Computed values

| Crystal | Symmetry | Functional | Result |
|---|---|---|---|
| PbHg$_2$SnO$_5$ | P3m1, trigonal | r2SCAN+D3(BJ) | cell volume V 140.9 Å³; number of formula units Z 1 |
| magnesium germanium nitride | P2$_1$/c, monoclinic | DFT (PBEsol) | cell volume V 200.0 Å³; number of atoms in the cell 16; volume per atom 12.50 Å³ |
| AuCu3-type YbIn$_3$ | - | MS2 | cell volume V (4 atoms) 94.84 Å³ |
| Ni4PdIrGe4Si2 | I4mm | DFT (PBEsol) | cell volume V (Z = 2) 327.3 Å³ |
| LiCd$_2$GaTe$_4$ | I$\bar{4}$2m, tetragonal | PET-OMAD-S (machine-learned potential) | cell volume V (16 atoms) 508.7 Å³ |
| barium titanium sulfide | C2/m, monoclinic | DFT (PBEsol) | cell volume V 439.2 Å³; number of formula units Z 4 |
| zirconium silicate | F$\bar{4}$3m, cubic | PBEsol+U | cell volume V (24 atoms) 560.2 Å³ |
| CaAu2AgZn2 | P-3m1 | r2SCAN+SOC | cell volume V 114.3 Å³; number of formula units Z 1; volume per atom 19.05 Å³ |
| La$_2$Zn$_2$O$_2$Te$_2$Se | I$\bar{4}$m2, tetragonal | r2SCAN meta-GGA | cell volume V 423.9 Å³; number of atoms in the cell 18 |
| Au$_7$Pt | I4/mmm, tetragonal | HISS | cell volume V 274.9 Å³; number of formula units Z 2; volume per atom 17.18 Å³ |
| MgZn4Se3Te2 | R3m | HSE06 hybrid DFT | cell volume V (hexagonal axes) 786.8 Å³; number of formula units Z 3 |
| Si$_5$Ge$_3$SnC | Cm, monoclinic | r2SCAN meta-GGA | cell volume V (Z = 2) 397.1 Å³; volume per atom 19.85 Å³ |